Computed values

With r2SCAN meta-GGA, we obtain for a dilute Cr impurity in Ru5Si3 (Pbam) (remark: it replaces Si; with a chemical potential of -1.32 eV for the replaced atom) an impurity solution energy relative to its pure element of -0.44 eV.
Calculations on Cd on Se's site in CdBeSe2 (Pna21) (site 4a at 0.05 0.6 0.66) with HSE06 hybrid DFT yield a double donor level (+2/+1) above E_v of 1.69 eV, a double donor level (+2/+1) below E_c of 1.13 eV, a donor level (+1/0) above E_v of 1.97 eV, a donor level (+1/0) below E_c of 0.84 eV, an acceptor level (0/-1) above E_v of 2.58 eV and an acceptor level (0/-1) below E_c of 0.24 eV.
With r2SCAN meta-GGA, we obtain for Rb2PtH4 (P4_2/mnm) a rubidium electric field gradient (V_zz) of 1.81 ×10²¹ V/m², a Rb-site field-gradient asymmetry parameter of 0.00, a modulus of the rubidium nuclear quadrupole coupling e²Qq/h of 5.83 MHz and a Rb NQR frequency ν_NQR (highest line) of 2.92 MHz.
Calculations on Bi2SbTe2 (C2/m) with r²SCAN+D4 yield an elongation of the equilibrium crystal habit of 1.14, a flatness of the equilibrium crystal shape of 1.59, a largest {hkl} Wulff area fraction of 34 %, a ⟨γ⟩_Wulff of 0.35 J m-2, a formation energy of a 5 nm nanoparticle of -0.044 eV per atom and an equilibrium crystal shape (ECS) sphericity Ψ of 0.88.
With r²SCAN+rVV10 shifted to the HSE06 gap, we obtain for C6H3ONCl4 (P-1) a n(0) of 1.81, a high-frequency dielectric constant of 3.27, an optical constant n at 589 nm of 1.88, a birefringence in the long-wavelength limit of 0.376, an optical birefringence at 589 nm of 0.477 and an Abbe number of 13.
Calculations on Mo2Rh (I4/mmm) with r2SCAN meta-GGA yield a bare Drude plasma energy of 6.45 eV, a lowest bare plasma energy over all polarisations of 5.87 eV, a lowest volume plasmon energy E_p of 10.44 eV, a plasmonic figure of merit −ε′/ε″ at 633 nm of 0.03, a percentage of solar radiation absorbed by an opaque slab of 32 % and a fraction of daylight transmitted by a 10-nm-thick film of 9 %.
With r²SCAN + spin-orbit coupling, we obtain for Ag2MgTiSe4 (I-4) (remark: The undoped crystal's own electrons and holes change the coefficient by 10 μV/K or more up to 10¹⁸ per cm³ at 900 K, and the second set's often at heavier doping and lower temperature too. Those values hang on the gap, and on giving electrons and holes the same relaxation time. r2SCAN usually makes a gap too narrow. HSE06 gives these bands a gap of 2.02 eV) a thermoelectric power of the undoped crystal at 600 K of 37 μV/K and a thermoelectric power of the undoped crystal at 900 K of -25 μV/K.
Calculations on PbCdSSe (P3m1) (lattice parameters set to PbHgSSe values) with HSE06 hybrid DFT yield a theoretical E_gap of 2.02 eV.
With r2SCAN meta-GGA, we obtain for SrNi3Sn2 (C2/m) a Drude plasma energy ħΩ_p of 3.36 eV, an RMS Fermi velocity of 3.77 ×10⁵ m/s, a product of resistivity and mean free path of 17.8 ×10⁻¹⁶ Ω m², a smallest principal plasma frequency of 2.08 eV, a maximum plasma energy ħω_p of 4.17 eV and a product of resistivity and electron mean free path along the most favourable axis of 11.5 ×10⁻¹⁶ Ω m².
Calculations on Rb4As2Se5 (Cm) with r²SCAN+rVV10 yield a distance to the convex hull of 32 meV/atom, a crystal binding energy relative to isolated atoms of 3.00 eV per atom and a mass per unit volume of 3.67 g/cm3.
With r2SCAN meta-GGA, we obtain for the H_i-v_N complex in alpha-GaN (remark: the atom fills the vacancy) a transition level (+2/0) above E_v of 1.67 eV.
Calculations on Ca2PtO4 (Cmmm) with HSE06 hybrid DFT yield a cell volume per atom of 14.4 Å³ per atom.
With r²SCAN+U, we obtain for Cs2RbV3F12 (P-1) a mass-specific isochoric heat capacity at 298 K of 0.523 kJ/(kg K).
Calculations on V3Rh4Zn (Pmma) with r2SCAN meta-GGA yield a cell volume per atom of 13.5 Å³ per atom.
Calculations on Ta4CrMn (P4/mmm) with r2SCAN meta-GGA yield an abs(m_spin) on Cr (SOC) of 0.39 Bohr magnetons and a total spin magnetic moment with spin-orbit coupling of 0.28 μB per formula unit.
With r²SCAN+rVV10, we obtain for Fm-3m CaO(100)/F-43m AgI(100) a work of separation per unit area of 0.457 J m-2, a shortest distance across the interface of 2.27 Å and an interface dipole of -1.51 eV.
Calculations on an atomically thin sheet of ZrTi2Sn2S10 with DFT (PBEsol) yield an electron affinity (EA) of 5.80 eV.
Calculations on GeS (P3m1) with r²SCAN+rVV10 yield an incompressibility of 26 GPa. Measurements on GeS (alpha-SnS type, Pnma) find a bulk modulus of 40.7 GPa.
With r2SCAN meta-GGA, we obtain for TiRu3O8 (Immm) an incompressibility of 255 GPa.
Calculations on NiPt12O16 (P-1) with r²SCAN+U yield an average Bader volume of Ni of 8.8 Å3, an average Bader volume of Pt of 15.0 Å3 and an average Bader volume of O of 10.3 Å3.
With r²SCAN+rVV10, we obtain for MgCd2Te3 (Cc) a distance between the nearest magnesium and tellurium atoms of 2.78 Å and a distance between the nearest cadmium and tellurium atoms of 2.82 Å.
Calculations on FePt6Zn (P4/mmm) with r2SCAN meta-GGA yield a 450 nm reflectance of 65 %, a 550 nm reflectance of 67 %, a 633 nm reflectance of 69 % and a 650 nm reflectance of 69 %.
With r2SCAN meta-GGA, we obtain for the (100) surface of YP5 (P21/m) an E_vac − E_VBM of 4.47 eV.
With PET-MAD-S 1.6 (machine-learned potential), we obtain for NaCaLaBr6 (P3) an elastic constant C44 of 22.30 GPa, an isotropic Poisson ratio (VRH) of 0.311, a polycrystalline longitudinal sound velocity of 3.566 km s⁻¹, a polycrystalline shear wave velocity of 1.866 km s⁻¹ and a Θ_D (elastic) of 204.2 K.